[DFT-r2SCAN] LaAsTe (space group P4/nmm): softest optical mode frequency at q = 0 (negative if unstable) = -147.2 cm⁻¹